| formula | space group | system | functional | result |
|---|---|---|---|---|
| orthorhombic In4NiPd | Fmmm | Mg_In center, 1 in 16 | r2SCAN | a 9.001 Å; lattice parameter b 9.002 Å; lattice parameter c 11.59 Å; mean dopant-site bond length (CN = 4) 2.743 Å; relative change in volume per atom -0.438 % |
| monoclinic Ta2CuSr3O9 | C2/m | - | HSE06 | electronic contribution to the dielectric constant 4.12; refractive index (RI) 2.03; n_max − n_min 0.028; optical reflectivity at photon energies below Eg 0.115; clamped-ion polarisability 23.5 Å³ per formula unit |